Within r2SCAN with HSE06's shift, a-As41Ge18Te41 (remark: a learned potential made the glass; this method failed a lab check: Tauc gap, between like materials) is found to have a calculated optical band gap (Tauc) of 0.701 eV. amorphous 32.5La2O3-30.1Nb2O5-37.4BaO (mol%) was studied in r2SCAN with HSE06's shift (remark: a learned potential made the glass), where its calculated optical band gap (Tauc) equals 4.858 eV and its index of refraction (n) for 633 nm light equals 1.980. Within r2SCAN with HSE06's shift, amorphous Al57Si37Zr6 oxide (remark: a learned potential made the glass) is found to have a calculated optical band gap (Tauc) of 5.718 eV and an index of refraction (n) for 633 nm light of 1.624. amorphous Si89Ba11 oxide was studied in r2SCAN with HSE06's shift (remark: a learned potential made the glass), where its calculated optical band gap (Tauc) equals 6.74 eV and its index of refraction (n) for 633 nm light equals 1.508. amorphous 97.4HfO2-2.6Ta2O5 (mol%) was studied in r2SCAN with HSE06's shift (remark: a learned potential made the glass), where its calculated optical band gap (Tauc) equals 5.357 eV and its index of refraction (n) for 633 nm light equals 2.096. a-Al0.56B0.44O0.896N0.403 was studied in r2SCAN with HSE06's shift (remark: a learned potential made the glass), where its calculated optical band gap (Tauc) equals 5.195 eV and its index of refraction (n) for 633 nm light equals 1.744. Within r2SCAN with HSE06's shift, amorphous 34.2Al2O3-38.9HfO2-26.8TiO2 (mol%) (remark: a learned potential made the glass) is found to have a calculated optical band gap (Tauc) of 4.414 eV and an index of refraction (n) for 633 nm light of 1.961. amorphous 68.8HfO2-23.7SiO2-7.5Al2O3 (mol%) was studied in r2SCAN with HSE06's shift (remark: a learned potential made the glass), where its calculated optical band gap (Tauc) equals 5.772 eV and its index of refraction (n) for 633 nm light equals 1.937. amorphous Hf54Mg31Al15 oxynitride with 35% N was studied in r2SCAN with HSE06's shift (remark: a learned potential made the glass), where its calculated optical band gap (Tauc) equals 3.627 eV and its index of refraction (n) for 633 nm light equals 2.166. Within r2SCAN with HSE06's shift, a-As26S74 (remark: a learned potential made the glass; this method failed a lab check: Tauc gap, between like materials) is found to have a calculated optical band gap (Tauc) of 2.121 eV. amorphous 66.7ZrO2-18.7Ta2O5-14.7Nb2O5 (mol%) was studied in r2SCAN with HSE06's shift (remark: a learned potential made the glass), where its calculated optical band gap (Tauc) equals 4.53 eV and its index of refraction (n) for 633 nm light equals 2.178. Within r2SCAN with HSE06's shift, amorphous 54ZrO2-29TiO2-17SiO2 (mol%) (remark: a learned potential made the glass) is found to have a calculated optical band gap (Tauc) of 4.43 eV and an index of refraction (n) for 633 nm light of 2.127.